CuBiOS (space group P4/nmm, #129) by r2SCAN → Bi 6s electron count per atom (filled states) 1.8, occupied Bi 6s band centre relative to the VBM -10.33 eV, Bi 6p electron count per atom (filled states) 1.5, occupied Bi 6p band centre relative to the VBM -5.37 eV, Cu 3d electron count per atom (filled states) 9.8, occupied Cu 3d band centre relative to the VBM -2.01 eV
YGa5Al (space group P4/mmm) by r2SCAN → Al 3p electron count per atom (filled states) 2.1, occupied Al 3p band center relative to the Fermi level -5.22 eV
La2Cu4Sn3Ge (space group P-4m2) by r2SCAN → La 5d electron count per atom (filled states) 2.3, occupied La 5d band center relative to the Fermi level -2.35 eV, La 4f electron count per atom (filled states) 0.2, occupied La 4f band center relative to the Fermi level -1.64 eV, Cu 3d electron count per atom (filled states) 9.7, occupied Cu 3d band center relative to the Fermi level -3.30 eV
CaMg2(SO4)3 (space group P63/m) by r2SCAN → S 3p electron count per atom (filled states) 1.2, occupied S 3p band centre relative to the VBM -5.96 eV, O 2p electron count per atom (filled states) 5.0, occupied O 2p band centre relative to the VBM -2.67 eV
Cs3Hf2P5S18 (space group Cc) by r²SCAN+rVV10 → Cs 5p electron count per atom (filled states) 6.0, occupied Cs 5p band centre relative to the VBM -7.25 eV, Hf 5d electron count per atom (filled states) 2.6, P 3p electron count per atom (filled states) 2.8, S 3p electron count per atom (filled states) 4.6, occupied S 3p band centre relative to the VBM -2.20 eV
In₂Mg₂LaCa₂ (space group R3̄m, #166) by r2SCAN → In 5p electron count per atom (filled states) 3.5, occupied In 5p band center relative to the Fermi level -1.51 eV
Cr2Ni9Sb (space group P4/mmm) by r2SCAN → Cr 3d electron count per atom (filled states) 5.1, occupied Cr 3d band center relative to the Fermi level -2.33 eV, Ni 3d electron count per atom (filled states) 8.9, occupied Ni 3d band center relative to the Fermi level -2.04 eV, Sb 5s electron count per atom (filled states) 1.6, occupied Sb 5s band center relative to the Fermi level -11.06 eV
TiNbAlC (space group P-3m1) by r2SCAN → C 2p electron count per atom (filled states) 3.2, occupied C 2p band center relative to the Fermi level -3.98 eV